Calculations on LaCrTeO6 (P-31c) with DFT (r2SCAN) yield a cell volume of 241.2 Å³ and a number of formula units Z of 2.